First-principles data

monoclinic BaAl2Cl8 [P2/c]
functional: r2SCAN+rVV10
formation energy relative to the convex hull: 0.0 meV per atom
atomisation energy per atom: 4.02 eV/atom
theoretical density: 2.43 g/cm3

orthorhombic Tb3NS3 [Pnma]
functional: r2SCAN meta-GGA
remark: 4f levels left out
formation energy relative to the convex hull: 3 meV per atom
theoretical density: 6.56 g/cm3

tetragonal Cs2SeCl2F4 [I4/mmm]
functional: r2SCAN+rVV10
formation energy relative to the convex hull: 36 meV per atom
atomisation energy per atom: 3.26 eV/atom
theoretical density: 4.05 g/cm3

monoclinic CsRb2MoF6 [P21/c]
functional: r2SCAN+U
formation energy relative to the convex hull: 25 meV per atom
theoretical density: 4.10 g/cm3

monoclinic Ga3ThBr7 [Cm]
functional: r2SCAN+rVV10
formation energy relative to the convex hull: 110 meV per atom
atomisation energy per atom: 3.48 eV/atom
theoretical density: 4.44 g/cm3
formation energy with SOC: -1.128 eV/atom

TlGaCr2O8 [P-3m1]
functional: r2SCAN meta-GGA
formation energy relative to the convex hull: 13 meV per atom
atomisation energy per atom: 4.65 eV/atom
theoretical density: 4.50 g/cm3
formation energy with SOC: -1.752 eV/atom

triclinic C13H6CrO5 [P-1]
functional: r2SCAN+rVV10
formation energy relative to the convex hull: 391 meV per atom
atomisation energy per atom: 5.58 eV/atom
theoretical density: 1.83 g/cm3

monoclinic Tl2NpPu2S6 [C2/m]
functional: r2SCAN+rVV10
formation energy relative to the convex hull: 46 meV per atom
atomisation energy per atom: 4.81 eV/atom
theoretical density: 6.95 g/cm3

cubic Cm2Tc2O7 [Fd-3m]
functional: r2SCAN meta-GGA
formation energy relative to the convex hull: 0.0 meV per atom
atomisation energy per atom: 6.22 eV/atom
theoretical density: 9.45 g/cm3
net magnetisation: 0.00 μB per formula unit
formation energy with SOC: -2.571 eV/atom

Fr2Pt3S4 [Fmmm]
functional: r2SCAN+rVV10
formation energy relative to the convex hull: 0.0 meV per atom
theoretical density: 7.90 g/cm3
formation energy with SOC: -0.834 eV/atom

rhombohedral RbCd4P3 [R-3m]
functional: r2SCAN+rVV10
formation energy relative to the convex hull: 0.0 meV per atom
atomisation energy per atom: 2.38 eV/atom
theoretical density: 5.24 g/cm3

monoclinic MnAsO4 [P21/c]
functional: r2SCAN+U
formation energy relative to the convex hull: 0.0 meV per atom
theoretical density: 4.46 g/cm3